First-principles data

Q: What does rev-vdW-DF2 give for Cr2SbTe2 [No. 194]?
A: The unit cell volume is 237.0 Å³, the number of atoms in the cell is 10 and the volume per atom is 23.70 Å³.

Task: estimate the r2SCAN result for K4Na4Mg7CdH24 [No. 12].
Answer: unit cell volume (80 atoms) 968.8 Å³ and volume per atom 12.11 Å³

Q: What does r2SCAN give for Hf3Nb2Si3 [No. 193]?
A: The unit cell volume (Z = 2) is 278.9 Å³.

Task: estimate the r2SCAN result for CaRhSn [P4/nmm].
Answer: unit cell volume 139.3 Å³ and number of atoms in the cell 6

Task: estimate the r2SCAN result for K2NiF4-type Ba2ZrO4.
Answer: unit cell volume 237.3 Å³ and number of atoms in the cell 14

Task: estimate the PBEsol result for BeTiCTe [No. 24] (remark: doubtful: it relaxed to a cell whose proportions differ from the given one's by over 8%).
Answer: unit cell volume 277.2 Å³, number of atoms in the cell 16 and volume per atom 17.33 Å³

Task: estimate the r2SCAN result for CdHgS2 [No. 160].
Answer: unit cell volume (hexagonal axes) 309.7 Å³ and number of formula units Z 3

Q: What does PBE give for magnesium titanate (MgTiO3) [No. 140]?
A: The unit cell volume (Z = 4) is 212.9 Å³.

Q: What does r2SCAN give for Mg2Au5Al [Pbam]?
A: The unit cell volume is 272.0 Å³ and the number of formula units Z is 2.

Q: What does r²SCAN+U give for MgCr2Ge4O12 [No. 5]?
A: The unit cell volume (38 atoms) is 447.3 Å³.

Task: estimate the AM05 result for BaPb2O3 [No. 15].
Answer: unit cell volume 523.1 Å³, number of formula units Z 4 and volume per atom 21.80 Å³

Q: What does r²SCAN+rVV10 give for MnThI6 [No. 148]?
A: The unit cell volume (hexagonal axes, Z = 3) is 950.9 Å³ and the volume per atom is 39.62 Å³.

Q: What does PBEsol+U give for cubic strontium titanate [No. 221]?
A: The unit cell volume is 59.21 Å³ and the number of formula units Z is 1.

Task: estimate the optB88-vdW result for tantalum (Ta) [No. 227].
Answer: unit cell volume (24 atoms) 450.8 Å³

Task: estimate the r2SCAN result for Ca3Mg2Cu2P4 [P-3m1].
Answer: unit cell volume (11 atoms) 216.3 Å³

Task: estimate the rMS-RPBEl result for In3PAs2 [No. 44].
Answer: unit cell volume (Z = 2) 338.1 Å³

Task: estimate the r2SCAN result for Bi2(CN2)3 [No. 167].
Answer: unit cell volume (hexagonal axes) 1195 Å³ and number of atoms in the cell 66

Q: What does PBE give for Ba2ZrPbO6 [No. 225]?
A: The unit cell volume (Z = 4) is 629.9 Å³.

Q: What does LDA give for L12 ZrRh3 [No. 221]?
A: The unit cell volume is 58.42 Å³, the number of atoms in the cell is 4 and the volume per atom is 14.60 Å³.

Task: estimate the r2SCAN result for Cd4SSe3 [No. 115].
Answer: unit cell volume 223.6 Å³, number of formula units Z 1 and volume per atom 27.94 Å³

Q: What does PBE give for WRu [No. 123]?
A: The unit cell volume is 29.87 Å³ and the number of atoms in the cell is 2.

Task: estimate the HSE06 result for Ru5Ge [P2/m].
Answer: unit cell volume (6 atoms) 81.33 Å³

Task: estimate the rev-vdW-DF2 result for Rb2TlTaSe4 [No. 121].
Answer: unit cell volume 543.8 Å³, number of formula units Z 2 and volume per atom 33.99 Å³

Task: estimate the r2SCAN result for ZrPtAl [No. 194].
Answer: unit cell volume (6 atoms) 103.4 Å³

Q: What does r2SCAN give for CoCu3Au4In4 [No. 10]?
A: The unit cell volume is 226.4 Å³ and the number of formula units Z is 1.

Task: estimate the PET-OMat-S (machine-learned potential) result for Y3Pd2Al [P4/mmm].
Answer: unit cell volume (6 atoms) 134.5 Å³ and volume per atom 22.41 Å³

Task: estimate the r2SCAN result for Ir2ZnSn2 [P-3m1].
Answer: unit cell volume (5 atoms) 90.40 Å³ and volume per atom 18.08 Å³

Q: What does r2SCAN give for ScWF6 [No. 225]?
A: The unit cell volume is 535.2 Å³ and the number of atoms in the cell is 32.

Task: estimate the SevenNet-0 (machine-learned potential) result for LuScTaNbO8 [No. 3].
Answer: unit cell volume 148.6 Å³ and number of formula units Z 1

Task: estimate the vdW-DF-cx result for magnesium alanate (MgAl2H8) [No. 164].
Answer: unit cell volume (Z = 1) 137.9 Å³

Task: estimate the r2SCAN result for InGaAl2Bi3As [Cm].
Answer: unit cell volume 497.4 Å³ and number of atoms in the cell 16

Task: estimate the HSEsol result for MoAu3 [No. 166].
Answer: unit cell volume (hexagonal axes, Z = 3) 196.2 Å³ and volume per atom 16.35 Å³